DFT results

antifluorite distrontium silicide (Sr2Si) by DFT-r2SCAN -> lowest ω_opt(Γ) (< 0 if imaginary) 121.1 cm⁻¹, average linear thermal expansion coefficient at 300 K 14.02 ppm/°C, thermodynamic Grüneisen parameter γ_th at 300 K 1.213, isobaric heat capacity at 300 K 73.20 J/(mol K), entropy at 298.15 K 119.94 J/(mol K)
As2 In4 P1 Sb1 (space group R3m) by DFT-PBEsol -> lowest ω_opt(Γ) (< 0 if imaginary) 29.24 cm⁻¹, average linear thermal expansion coefficient at 300 K 5.321 ppm/°C, thermodynamic Grüneisen parameter γ_th at 300 K 0.627, isobaric heat capacity at 300 K 189.84 J/(mol K), entropy at 298.15 K 310.08 J/(mol K)
Al2 As6 Ga3 In1 (space group Pmm2) by DFT-r2SCAN -> lowest ω_opt(Γ) (< 0 if imaginary) 49.12 cm⁻¹, average linear thermal expansion coefficient at 300 K 5.219 ppm/°C, thermodynamic Grüneisen parameter γ_th at 300 K 0.691, isobaric heat capacity at 300 K 275.4 J/(mol K), entropy at 298.15 K 379.9 J/(mol K)
SnSi5 (space group Cmc21) by DFT-PBEsol -> lowest ω_opt(Γ) (< 0 if imaginary) 24.18 cm⁻¹, average linear thermal expansion coefficient at 300 K 1.371 ppm/°C, thermodynamic Grüneisen parameter γ_th at 300 K 0.193, isobaric heat capacity at 300 K 126.18 J/(mol K), entropy at 298.15 K 150.18 J/(mol K)
alpha-RuP4 (space group P21/c) by DFT-PBEsol -> lowest ω_opt(Γ) (< 0 if imaginary) 186.4 cm⁻¹, average linear thermal expansion coefficient at 300 K 5.157 ppm/°C, thermodynamic Grüneisen parameter γ_th at 300 K 1.156, isobaric heat capacity at 300 K 101.35 J/(mol K), entropy at 298.15 K 92.90 J/(mol K)
Bi1 Cd1 P1 (space group I2_12_12_1) by PET-OMAD-S (machine-learned potential) -> lowest ω_opt(Γ) (< 0 if imaginary) 35.46 cm⁻¹, average linear thermal expansion coefficient at 300 K 8.327 ppm/°C, thermodynamic Grüneisen parameter γ_th at 300 K 0.603, isobaric heat capacity at 300 K 71.43 J/(mol K), entropy at 298.15 K 130.35 J/(mol K)
ordered In0.8Al0.2P (space group I-4m2) by DFT-r2SCAN -> lowest ω_opt(Γ) (< 0 if imaginary) 57.21 cm⁻¹, average linear thermal expansion coefficient at 300 K 3.906 ppm/°C, thermodynamic Grüneisen parameter γ_th at 300 K 0.567, isobaric heat capacity at 300 K 44.46 J/(mol K), entropy at 298.15 K 60.08 J/(mol K)
Al7 Ru1 (space group P4/mmm) by DFT-PBEsol -> lowest ω_opt(Γ) (< 0 if imaginary) 91.82 cm⁻¹, average linear thermal expansion coefficient at 300 K 15.50 ppm/°C, thermodynamic Grüneisen parameter γ_th at 300 K 2.095, isobaric heat capacity at 300 K 187.04 J/(mol K), entropy at 298.15 K 216.08 J/(mol K)
marcasite-type nickel diantimonide (NiSb2) by DFT-PBEsol -> lowest ω_opt(Γ) (< 0 if imaginary) 86.45 cm⁻¹, average linear thermal expansion coefficient at 300 K 9.806 ppm/°C, thermodynamic Grüneisen parameter γ_th at 300 K 1.529, isobaric heat capacity at 300 K 73.14 J/(mol K), entropy at 298.15 K 109.11 J/(mol K)
Ga2 Ir1 Li1 (space group Fm-3m) by PET-OMAD-S (machine-learned potential) -> lowest ω_opt(Γ) (< 0 if imaginary) 144.9 cm⁻¹, average linear thermal expansion coefficient at 300 K 13.86 ppm/°C, thermodynamic Grüneisen parameter γ_th at 300 K 1.901, isobaric heat capacity at 300 K 93.56 J/(mol K), entropy at 298.15 K 131.12 J/(mol K)
tantalum pentoxide (Ta2O5) (space group Cmmm), under an applied pressure of 3 GPa by DFT-PBEsol -> lowest ω_opt(Γ) (< 0 if imaginary) 18.01 cm⁻¹, average linear thermal expansion coefficient at 300 K -2.178 ppm/°C, thermodynamic Grüneisen parameter γ_th at 300 K -0.686, isobaric heat capacity at 300 K 132.86 J/(mol K), entropy at 298.15 K 143.71 J/(mol K) [experiment: Ta2O5 (phase not stated) at ambient pressure: linear thermal expansion coefficient = 1.6 10⁻⁶/K, heat capacity = 135.2 J/(mol K) (298.15 K), standard entropy = 142 J/(mol K) (298 K)]
Mg2 N3 Ta1 (space group Cmc2_1) by PET-OMAD-S (machine-learned potential) -> lowest ω_opt(Γ) (< 0 if imaginary) 126.3 cm⁻¹, average linear thermal expansion coefficient at 300 K 4.886 ppm/°C, thermodynamic Grüneisen parameter γ_th at 300 K 0.784, isobaric heat capacity at 300 K 109.02 J/(mol K), entropy at 298.15 K 102.00 J/(mol K)